First-principles data

- MoWO5 [C2/c]: r²SCAN cell volume (Z = 4) 338.1 Å³, volume per atom 12.08 Å³
- In2ClI [Amm2]: rev-vdW-DF2 cell volume 269.5 Å³, number of formula units Z 2, volume per atom 33.68 Å³